Au1 Pd2 Rh1 (space group R-3m, #166) by r²SCAN → energy above the hull (EAH) 86 meV atom⁻¹, E_coh per atom 4.24 eV atom⁻¹, electronic DOS g(EF) 0.93 per eV per atom, Sommerfeld parameter γ from the bare DOS at EF 8.80 mJ/(mol K²), theoretical density 13.81 g cm⁻³, energy of formation including the spin-orbit interaction 0.024 eV atom⁻¹
Cs1 In1 Pu1 Se3 (space group P2_1/m, #11) by r2SCAN+rVV10 → energy above the hull (EAH) 77 meV atom⁻¹, E_coh per atom 3.93 eV atom⁻¹, electronic DOS g(EF) 0.41 per eV per atom, Sommerfeld parameter γ from the bare DOS at EF 5.76 mJ/(mol K²), theoretical density 5.91 g cm⁻³, energy of formation including the spin-orbit interaction -1.378 eV atom⁻¹